Computed values

| Formula | Space group | Method | Remark | Result |
|---|---|---|---|---|
| Na3FeO2 | Fmmm | r2SCAN | - | unit cell volume (Z = 8) 837.6 Å³ |
| tetragonal Al2CuRh | No. 123 | PBEsol | - | cell volume 52.54 Å³; number of formula units Z 1 |
| VIr7 | P-6m2 | r²SCAN+rVV10 | - | volume of the conventional unit cell (8 atoms) 111.3 Å³; volume per atom 13.91 Å³ |
| orthorhombic NbBF8 | No. 59 | r2SCAN | - | unit cell volume 271.4 Å³; number of formula units Z 2 |
| rhombohedral AlB4NP4 | No. 160 | HSE06 | - | unit-cell volume (hexagonal axes, Z = 3) 355.4 Å³ |
| pyrite-type CdSe2 | - | r²SCAN+rVV10 | - | unit cell volume (12 atoms) 292.7 Å³ |
| tetragonal AuNa2PO4 | No. 121 | PBEsol | - | cell volume V (16 atoms) 219.3 Å³ |
| trigonal MoW5 | No. 164 | r²SCAN+rVV10 | - | volume of the conventional unit cell 94.50 Å³; number of formula units Z 1; volume per atom 15.75 Å³ |
| half-Heusler MgAuSn | F-43m | r2SCAN | - | unit cell volume (12 atoms) 266.8 Å³; volume per atom 22.23 Å³ |
| orthorhombic SnSr2O3Se | No. 40 | MACE-MPA-0 (machine-learned potential) | - | volume of the unit cell 589.9 Å³; number of formula units Z 4 |
| monoclinic BiSb3STe5 | No. 6 | r²SCAN+rVV10 | - | volume of the conventional unit cell 321.0 Å³; number of formula units Z 1 |
| rhombohedral Y3La5P8 | No. 166 | r²SCAN+rVV10 | - | volume of the conventional unit cell (hexagonal axes) 1238 Å³; number of formula units Z 3; volume per atom 25.79 Å³ |
| trigonal Zn5BeO6 | No. 157 | PBE | - | unit-cell volume (12 atoms) 135.7 Å³ |
| Ba2Y2O5 | C2/m | MACE-MPA-0 (machine-learned potential) | - | unit cell volume 323.3 Å³; number of atoms in the cell 18; volume per atom 17.96 Å³ |
| orthorhombic TiTaSi2 | No. 31 | r2SCAN | - | unit-cell volume (8 atoms) 118.9 Å³; volume per atom 14.87 Å³ |
| trigonal ZrZn | No. 164 | HSE06 | - | unit cell volume (Z = 2) 80.55 Å³; volume per atom 20.14 Å³ |
| trigonal InLi6Ba2 | No. 164 | PET-OMat-S (machine-learned potential) | - | unit-cell volume (Z = 1) 258.9 Å³ |
| T-NbYO4 | - | PET-OMat-S (machine-learned potential) | - | unit cell volume (Z = 4) 306.9 Å³; volume per atom 12.79 Å³ |
| hexagonal ZnCd | No. 187 | revPBE | - | unit-cell volume 38.67 Å³; number of atoms in the cell 2 |
| CaTi5Ag | C2/m | r2SCAN | - | cell volume V (Z = 12) 1683 Å³; volume per atom 20.03 Å³ |
| tetragonal BeMn6B2 | No. 140 | r2SCAN | - | volume of the conventional unit cell (36 atoms) 350.3 Å³; volume per atom 9.730 Å³ |
| hexagonal InNi2Co2Sb | No. 187 | r2SCAN | not the ground state; doubtful | conventional cell volume 83.14 Å³; number of atoms in the cell 6; volume per atom 13.86 Å³ |
| tetragonal Al4GaP4As | No. 82 | GFN1-xTB (tight binding) | - | conventional cell volume 432.0 Å³; number of formula units Z 2 |
| cubic Sc2Mg3Ge3O12 | No. 230 | r2SCAN | - | cell volume (Z = 8) 1786 Å³; volume per atom 11.16 Å³ |
| Rb3LuCl6 | R-3 | r²SCAN+D3(BJ)-ATM | - | unit-cell volume (hexagonal axes) 1013 Å³; number of atoms in the cell 30 |
| tetragonal Pt5ScS | No. 123 | PBEsol | - | unit cell volume (7 atoms) 109.1 Å³ |
| hexagonal Bi2Tl | No. 191 | MACE-MPA-0 (machine-learned potential) | - | volume of the unit cell (Z = 1) 96.82 Å³ |
| In2Al3P5 | C2 | MACE-MPA-0 (machine-learned potential) | - | unit cell volume (20 atoms) 458.3 Å³ |
| monoclinic Ac4N2Se3 | No. 12 | MACE-MPA-0 (machine-learned potential) | doubtful: it relaxed to a cell whose proportions differ from the given one's by over 8% | unit cell volume 536.8 Å³; number of formula units Z 2 |
| orthorhombic CuSiO3 | No. 51 | r²SCAN+U+rVV10 | - | cell volume V 111.5 Å³; number of atoms in the cell 10 |
| tetragonal CoCaSi | No. 129 | r2SCAN | - | unit-cell volume 109.3 Å³; number of atoms in the cell 6 |
| Ag7BiF12 | R-3 | r2SCAN | - | conventional cell volume (hexagonal axes, 60 atoms) 927.6 Å³ |